| formula | symmetry | method | mean spins with what they induce (Ru) [μB] |
|---|---|---|---|
| CsCdRuBr6 | C2 | r2SCAN+rVV10 | 1 |